{"compound": "copper cobalt gallium oxide CuCoGaO4", "space_group": "Imma", "method": "r²SCAN+U", "heat capacity at 50 K and constant volume [J/(mol K)]": 11.9, "heat capacity at 100 K and constant volume [J/(mol K)]": 44.8, "heat capacity at 200 K and constant volume [J/(mol K)]": 102.9, "heat capacity at 298 K and constant volume [J/(mol K)]": 133.0, "heat capacity at 600 K and constant volume [J/(mol K)]": 162.4, "heat capacity at 1000 K and constant volume [J/(mol K)]": 170.1}
{"compound": "Mg-Rh compound MgRh", "space_group": "C2/m", "method": "DFT-r2SCAN", "E_hull [meV/atom]": 52, "crystal binding energy relative to isolated atoms [eV per atom]": 3.99, "density of states at the Fermi level [per eV per atom]": 0.34, "unenhanced Sommerfeld coefficient γ [mJ/(mol K²)]": 1.62, "density [g/cc]": 6.93}
{"compound": "silver copper aluminum sulfide AgCu2AlS4", "space_group": "I-42m", "method": "PBEsol+DMFT", "electronic specific heat coefficient C_el/T [mJ/(mol K²)]": 16.480}
{"compound": "Sc-Ga-Al compound ScGaAl6", "space_group": "Cmmm", "method": "DFT-r2SCAN", "E_hull [meV/atom]": 115, "crystal binding energy relative to isolated atoms [eV per atom]": 3.68, "density of states at the Fermi level [per eV per atom]": 0.35, "unenhanced Sommerfeld coefficient γ [mJ/(mol K²)]": 6.64, "density [g/cc]": 3.39}
{"compound": "chalcopyrite CdGeAs2", "method": "r²SCAN+rVV10", "heat capacity at 50 K and constant volume [J/(mol K)]": 34.4, "heat capacity at 100 K and constant volume [J/(mol K)]": 64.4, "heat capacity at 200 K and constant volume [J/(mol K)]": 87.6, "heat capacity at 298 K and constant volume [J/(mol K)]": 94.0, "heat capacity at 600 K and constant volume [J/(mol K)]": 98.4, "heat capacity at 1000 K and constant volume [J/(mol K)]": 99.2, "measured": "heat capacity 96 J/(mol K)"}
{"compound": "Ti2Rh2Co2ZnAl", "space_group": "Pmmm", "method": "PBEsol+DMFT", "electronic specific heat coefficient C_el/T [mJ/(mol K²)]": 14.376}
{"compound": "V-Co compound VCo", "space_group": "Pm-3m", "system": "fixed VRu cell", "method": "PBEsol+DMFT", "electronic specific heat coefficient C_el/T [mJ/(mol K²)]": 40.80}
{"compound": "BaAg3In4", "space_group": "P4/mmm", "method": "DFT-r2SCAN", "E_hull [meV/atom]": 62, "crystal binding energy relative to isolated atoms [eV per atom]": 2.79, "density of states at the Fermi level [per eV per atom]": 0.44, "unenhanced Sommerfeld coefficient γ [mJ/(mol K²)]": 8.24, "density [g/cc]": 7.41}